Computed values

At the DFT-r2SCAN level, Ta3Nb2Al6 (space group Cmmm, no. 65) shows a DOS near EF (about ±0.4 eV) of 0.495 states/eV per atom. At the DFT-PBEsol level, Co3AgPt2Sb6 (space group R-3, no. 148) shows a DOS near EF (about ±0.4 eV) of 0.596 states/eV per atom.